- MnScO3 (space group No. 185), double counting: following, bands: pbesol, kelvin: 600: PBEsol+DMFT at 600 K, paramagnetic PM-phase electronic gap within DMFT 1.5 eV, largest long-time local moment (z component, paramagnetic DMFT) 3.87 μ_B, largest equal-time local moment along one axis in DMFT 3.96 μ_B